SnRu₂P in Pmmn, #59, Sn-119 Mossbauer data by r²SCAN => isomer shift at Sn nuclei (CaSnO₃ or SnO₂ standard) 1.77 mm/s, electric quadrupole splitting at the tin nucleus 1.38 mm/s, principal EFG component V_zz at the Sn site -16.7 ×10²¹ V/m², (V_xx − V_yy)/V_zz at the Sn site 0.12
SnCo₂Mg₂ in P4/mbm, #127, Sn-119 Mossbauer data by r²SCAN => isomer shift at Sn nuclei (CaSnO₃ or SnO₂ standard) 1.76 mm/s, electric quadrupole splitting at the tin nucleus -1.63 mm/s, principal EFG component V_zz at the Sn site 19.6 ×10²¹ V/m², (V_xx − V_yy)/V_zz at the Sn site 0.00
Sn₂AgMg₈ in C2/m, #12, Sn-119 Mossbauer data by r²SCAN => isomer shift at Sn nuclei (CaSnO₃ or SnO₂ standard) 1.99 mm/s, electric quadrupole splitting at the tin nucleus -0.20 mm/s, principal EFG component V_zz at the Sn site 2.28 ×10²¹ V/m², (V_xx − V_yy)/V_zz at the Sn site 0.47
Hf2Ru3Sn in P4/mmm, 119Sn Mössbauer spectrum by r²SCAN => isomer shift at Sn nuclei (CaSnO₃ or SnO₂ standard) 1.25 mm/s, electric quadrupole splitting at the tin nucleus 0.69 mm/s, principal EFG component V_zz at the Sn site -8.38 ×10²¹ V/m², (V_xx − V_yy)/V_zz at the Sn site 0.00
HoSnGe in Cmcm, 119Sn Mössbauer spectrum by r²SCAN => isomer shift at Sn nuclei (CaSnO₃ or SnO₂ standard) 2.07 mm/s, electric quadrupole splitting at the tin nucleus 1.43 mm/s, principal EFG component V_zz at the Sn site -17.2 ×10²¹ V/m², (V_xx − V_yy)/V_zz at the Sn site 0.14
SnAuV₆ in Amm2, #38, Sn-119 Mossbauer data by r²SCAN => isomer shift at Sn nuclei (CaSnO₃ or SnO₂ standard) 1.51 mm/s, electric quadrupole splitting at the tin nucleus -0.16 mm/s, principal EFG component V_zz at the Sn site 1.83 ×10²¹ V/m², (V_xx − V_yy)/V_zz at the Sn site 0.63
eta-Sn₄Au in Ccce, #68, Sn-119 Mossbauer data by r²SCAN => isomer shift at Sn nuclei (CaSnO₃ or SnO₂ standard) 2.65 mm/s, electric quadrupole splitting at the tin nucleus -0.37 mm/s, principal EFG component V_zz at the Sn site 4.01 ×10²¹ V/m², (V_xx − V_yy)/V_zz at the Sn site 0.80